When LaIrCuZn (space group R3m) is calculated with DFT (r2SCAN), the shear modulus is 30.5 GPa, the E is 82.4 GPa, the Poisson coefficient is 0.35, the mass per unit volume is 9.62 g/cm^3, the bulk modulus of elasticity is 90.9 GPa and the A_U is 0.33.
When Ni₄₅IrTe₃₂ (space group Pm) is calculated with DFT (r2SCAN), the shear modulus is 38 GPa and the E is 97 GPa.
When CsV3O6(SeO3)2 (space group P63) is calculated with DFT (r2SCAN), the shear modulus is 23.4 GPa, the E is 58.7 GPa, the Poisson coefficient is 0.26, the mass per unit volume is 4.09 g/cm^3, the bulk modulus of elasticity is 34.0 GPa and the A_U is 0.74.
When V₅Mo₄ (space group I4/mmm) is calculated with DFT (r2SCAN), the shear modulus is 54.3 GPa, the E is 151 GPa, the Poisson coefficient is 0.39, the mass per unit volume is 8.30 g/cm^3, the bulk modulus of elasticity is 228 GPa and the A_U is 2.1.
When HfBeSi (space group P6₃/mmc) is calculated with DFT (r2SCAN), the shear modulus is 127 GPa and the E is 298 GPa.
We ran DFT (r2SCAN) on CsAgF₃ (space group I4/mcm) and found that its shear modulus is 20.5 GPa, its E is 53.4 GPa, its Poisson coefficient is 0.30, its mass per unit volume is 5.54 g/cm^3, its bulk modulus of elasticity is 42.0 GPa and its A_U is 0.50.
When Y₂WO₆ (yttrium oxytungstate) (space group P2₁2₁2₁) is calculated with DFT (r2SCAN), the shear modulus is 67 GPa and the E is 174 GPa.
When BaMgPdZn2 (space group Imm2) is calculated with DFT (r2SCAN), the shear modulus is 17.5 GPa, the E is 46.8 GPa, the Poisson coefficient is 0.34, the mass per unit volume is 5.82 g/cm^3, the bulk modulus of elasticity is 47.8 GPa and the A_U is 0.50.
We ran DFT (r2SCAN) on Pt₅S₄ (space group P2₁/c) and found that its shear modulus is 67.2 GPa, its E is 177 GPa, its Poisson coefficient is 0.32, its mass per unit volume is 12.1 g/cm^3, its bulk modulus of elasticity is 162 GPa and its A_U is 0.97.
We ran r2SCAN+rVV10 on YNbGe (space group P4/nmm) and found that its shear modulus is 57 GPa and its E is 145 GPa.
We ran DFT (r2SCAN) on NbMoNi₃Si (space group P6₃mc) and found that its shear modulus is 126 GPa and its E is 321 GPa.
When Ba3BiFe2O9 (space group P-3m1) is calculated with r2SCAN+U, the shear modulus is 84.3 GPa, the E is 211 GPa, the Poisson coefficient is 0.25, the mass per unit volume is 7.17 g/cm^3, the bulk modulus of elasticity is 143 GPa and the A_U is 0.22.
When VO₂ (vanadium dioxide) (space group P2₁/c) is calculated with DFT (r2SCAN), the shear modulus is 95 GPa and the E is 250 GPa.
When AlWO₄ (space group C2/m) is calculated with r2SCAN+U, the shear modulus is 153 GPa and the E is 385 GPa.
When Pd2Cu4Au3 (space group C2/m) is calculated with DFT (r2SCAN), the shear modulus is 35.2 GPa, the E is 98.5 GPa, the Poisson coefficient is 0.40, the mass per unit volume is 13.6 g/cm^3, the bulk modulus of elasticity is 164 GPa and the A_U is 3.5.
We ran r2SCAN+rVV10 on 2H-tungsten diselenide and found that its shear modulus is 38.1 GPa, its E is 92.0 GPa, its Poisson coefficient is 0.21, its mass per unit volume is 9.15 g/cm^3, its bulk modulus of elasticity is 39.6 GPa and its A_U is 4.5. In the lab, it shows a density of 9.2 g/cm³ (hexagonal, 298 K) and a bulk modulus of 72 GPa. In the lab, WSe2 (P63/mmc) shows a Young's modulus of 258.6 GPa (monolayer).